Task: estimate the PBEsol result for AlGaIn3PAs4 (Cm).
Answer: cell volume 506.7 Å³, number of atoms in the cell 20 and volume per atom 25.33 Å³

Task: estimate the r2SCAN+rVV10 result for Bi2GeS5 (P21/c).
Answer: cell volume (32 atoms) 749.1 Å³

Q: What does SevenNet-0 (machine-learned potential) give for cubic perovskite strontium hafnium oxide?
A: The cell volume V (Z = 1) is 71.02 Å³.

Task: estimate the PBEsol result for Ag2SrSiTe4 (I222).
Answer: unit cell volume 467.2 Å³ and number of atoms in the cell 16

Q: What does PET-OMAD-S (machine-learned potential) give for fluorite-type ScH2 (Fm-3m)?
A: The unit-cell volume is 105.5 Å³, the number of formula units Z is 4 and the volume per atom is 8.788 Å³.

Q: What does r2SCAN+rVV10 give for Ge2TeSe (R-3m)?
A: The conventional cell volume (hexagonal axes) is 629.3 Å³ and the number of formula units Z is 6.

Q: What does HSE06+D3(BJ) give for Mo2SSeTe2 (P3m1)?
A: The unit-cell volume is 120.8 Å³ and the number of formula units Z is 1.

Task: estimate the PBEsol result for SiSn (P3m1).
Answer: unit-cell volume 321.6 Å³, number of formula units Z 6 and volume per atom 26.80 Å³

Task: estimate the r2SCAN+rVV10 result for Pb3Cs2S4 (C2/c).
Answer: unit-cell volume (36 atoms) 1196 Å³

Q: What does r2SCAN+rVV10 give for MgLaKCl6 (P3)?
A: The volume of the conventional unit cell (9 atoms) is 210.9 Å³.

Task: estimate the vdW-DF2 result for Zn5S3Se2 (R3m).
Answer: cell volume (hexagonal axes) 679.7 Å³, number of atoms in the cell 30 and volume per atom 22.66 Å³

Task: estimate the HISS result for radium sulphide (P63/mmc).
Answer: unit cell volume (Z = 2) 140.1 Å³ and volume per atom 35.03 Å³

Task: estimate the PBE0 result for InSbO3 (R3m).
Answer: cell volume V (hexagonal axes, Z = 3) 237.5 Å³

Q: What does HSE06 give for LaIn3B4O12 (R-3)?
A: The unit cell volume (hexagonal axes, Z = 3) is 676.8 Å³ and the volume per atom is 11.28 Å³.

Task: estimate the MS-B86bl result for platinum digermanide (Pnnm).
Answer: unit cell volume 104.8 Å³ and number of formula units Z 2

Q: What does r²SCAN give for melilite-type Be2Y2GeO7?
A: The unit-cell volume is 261.6 Å³, the number of atoms in the cell is 24 and the volume per atom is 10.90 Å³.

Q: What does PET-OMat-S (machine-learned potential) give for Mo2W2Cr9 (R3m)?
A: The conventional cell volume (hexagonal axes, 39 atoms) is 509.3 Å³.

Q: What does PBEsol give for Hg6S3SeTe2 (P3m1)?
A: The volume of the conventional unit cell (12 atoms) is 345.7 Å³ and the volume per atom is 28.81 Å³.

Q: What does r²SCAN give for CuB4O7 (Cmcm)?
A: The cell volume V is 357.1 Å³ and the number of atoms in the cell is 48.

Q: What does r2SCAN+D3(BJ) give for TiHf2S4Se2 (P3m1)?
A: The cell volume is 198.9 Å³, the number of atoms in the cell is 9 and the volume per atom is 22.10 Å³.

Task: estimate the BLYP result for Zn3CdO4 (P-4m2).
Answer: unit cell volume 110.3 Å³ and number of formula units Z 1

Q: What does PET-OMat-S (machine-learned potential) give for Ce2GaSb4As (I4mm)?
A: The cell volume (Z = 2) is 400.2 Å³.

Task: estimate the r2SCAN+rVV10 result for Cu2KRb3Sb2 (Pm).
Answer: conventional cell volume 274.4 Å³, number of formula units Z 1 and volume per atom 34.30 Å³

Task: estimate the r²SCAN result for Ga2Se5 (I4/m).
Answer: unit cell volume 353.9 Å³ and number of formula units Z 2